First-principles data

Calculations on manganese tantalate (MnTa₂O₆) in #13 with r²SCAN+U yield a magnetic moment of 0.00 μB/formula unit.
With r²SCAN+U, we obtain for Ni₅Zn₄Te₃O₁₈ in #15 a magnetic moment of 0.00 μB/formula unit.
Calculations on Mn₃Ag₄O₈ in #155 with r²SCAN+U yield a magnetic moment of 9.0 μB/formula unit.
With DFT-r2SCAN, we obtain for Ni7Ag in Fmm2 (remark: another spin order may be lower) a magnetic moment of 4.64 μB/formula unit.
Calculations on Ba2(O2)(OH)2 in P21/c with DFT-r2SCAN yield a magnetic moment of 0.00 μB/formula unit.
Calculations on Ag24TaSb7S32 in Cm with r²SCANh yield a magnetic moment of 0.00 μB/formula unit.
Calculations on Sr4Fe3HfO12 in R-3 with r²SCAN+U yield a magnetic moment of 12.0 μB/formula unit.
With DFT-r2SCAN, we obtain for CdPd₂Mg in #123 a magnetic moment of 0.00 μB/formula unit.